Computed values

Task: estimate the DFT-r2SCAN result for Zr₂SnC MAX phase in P6₃/mmc, hexagonal.
Answer: lowest plasma frequency of any direction 3.33 eV, highest plasma frequency of any direction 5.40 eV, root-mean-square Fermi velocity 6.46 10⁵ m/s, resistivity times mean free path 15.0 10⁻¹⁶ Ω m², resistivity times mean free path, along the best axis 12.4 10⁻¹⁶ Ω m² and resistivity times mean free path, along the worst axis 26.6 10⁻¹⁶ Ω m²